First-principles data

r2SCAN+rVV10 predicts that IrTe₆I₃ (R3̄c, #167) has a unit cell volume (hexagonal axes) of 2066 Å³ and a number of atoms in the cell of 60. DFT-r2SCAN gives Ti₂NiSi₂ (Immm, #71) a unit cell volume of 137.9 Å³ and a number of formula units Z of 2. SCAN predicts that CSi₃ (P3̄m1, #164) has a unit cell volume of 117.4 Å³ and a number of atoms in the cell of 8. PBE+U predicts that K₂AgMnF₆ (Fm3̄m, #225) has a unit cell volume of 647.2 Å³ and a number of formula units Z of 4. PET-OMat-S (machine-learned potential) predicts that ZrTa2Fe3 (P4/mmm) has a unit cell volume (Z = 1) of 89.42 Å³ and a volume per atom of 14.90 Å³. DFT-HSE06 predicts that LaIrP (I4₁md, #109) has a unit cell volume (12 atoms) of 244.5 Å³. DFT-r2SCAN gives Co₄CuAl₅ (R3̄m, #166) a unit cell volume (hexagonal axes) of 347.0 Å³, a number of atoms in the cell of 30 and a volume per atom of 11.57 Å³. rVV10 predicts that Ni5SnSe2 (I4/mmm) has a unit cell volume (Z = 2) of 256.5 Å³ and a volume per atom of 16.03 Å³. r2SCAN+U predicts that MnInCl2F (P4/mmm) has a unit cell volume (5 atoms) of 109.2 Å³. r2SCAN+rVV10 predicts that LaY3Se4 (P63/mmc) has a unit cell volume of 396.2 Å³ and a number of formula units Z of 2. DFT-r2SCAN gives Mn₃C (Cmcm, #63) a unit cell volume of 170.2 Å³ and a number of atoms in the cell of 16. DFT-r2SCAN predicts that MgCdSSe (Pmm2, #25) has a unit cell volume of 102.7 Å³, a number of formula units Z of 1 and a volume per atom of 25.67 Å³. PET-OMAD-S (machine-learned potential) predicts that In2CS (P3m1) has a unit cell volume of 82.55 Å³, a number of atoms in the cell of 4 and a volume per atom of 20.64 Å³. rev-vdW-DF2 predicts that ordered W₀.₅Mo₀.₅Te₂ (Cm, #8) has a unit cell volume (12 atoms) of 309.3 Å³. r2SCAN+rVV10 gives KAl(CO₃)₂ (P3̄m1, #164) a unit cell volume (Z = 1) of 135.0 Å³ and a volume per atom of 13.50 Å³. DFT-PBEsol gives ScRhCoSi2 (C2) (remark: doubtful: it relaxed to a cell whose proportions differ from the given one's by over 8%) a unit cell volume of 427.9 Å³ and a number of formula units Z of 6. DFT-r2SCAN predicts that Ti₃N₂ (C2/m, #12) has a unit cell volume of 225.0 Å³ and a number of atoms in the cell of 20. r2SCAN+SOC predicts that wolframite-type InTaO₄ has a unit cell volume of 145.0 Å³ and a number of atoms in the cell of 12. rev-vdW-DF2 gives SnICl (Pnma, #62) a unit cell volume (12 atoms) of 375.5 Å³. DFT-r2SCAN predicts that TlRu(SO₄)₂ (R3̄, #148) has a unit cell volume (hexagonal axes) of 499.3 Å³ and a number of formula units Z of 3. DFT-r2SCAN predicts that Rb2PbPu3O12 (R-3m) has a unit cell volume (hexagonal axes, Z = 3) of 927.7 Å³ and a volume per atom of 17.18 Å³. DFT-r2SCAN predicts that Ac3GaN (Pnma) has a unit cell volume (Z = 4) of 588.6 Å³. r2SCAN+D4 gives CsCl-type TiRu a unit cell volume (Z = 1) of 28.68 Å³. SevenNet-0 (machine-learned potential) predicts that CoPtNi (P3m1, #156) has a unit cell volume of 38.16 Å³ and a number of atoms in the cell of 3. DFT-r2SCAN gives Zr₅Pb₃Ge (P6₃/mcm, #193) a unit cell volume of 399.8 Å³ and a number of formula units Z of 2. r2SCAN+rVV10 predicts that AgHg₂AlS₄ (I4̄2m, #121) has a unit cell volume (Z = 2) of 370.7 Å³ and a volume per atom of 23.17 Å³. DFT-PBE gives rutile MgF2 (P42/mnm) a unit cell volume (6 atoms) of 67.68 Å³. DFT-HSE06 gives Li₄ZnN₂ (R3̄m, #166) a unit cell volume (hexagonal axes) of 214.3 Å³, a number of atoms in the cell of 21 and a volume per atom of 10.20 Å³. rev-vdW-DF2 gives Ni₂AsCl (P4mm, #99) a unit cell volume of 67.92 Å³ and a number of atoms in the cell of 4. PET-OMat-S (machine-learned potential) predicts that UB₂ (P6/mmm, #191) has a unit cell volume (3 atoms) of 33.02 Å³. DFT-r2SCAN gives Pt6Zn8Ga (R-3) a unit cell volume (hexagonal axes, 45 atoms) of 723.6 Å³ and a volume per atom of 16.08 Å³. DFT-r2SCAN predicts that Li₈ZrW₆N₁₂ (C2/m, #12) has a unit cell volume of 499.0 Å³ and a number of atoms in the cell of 54.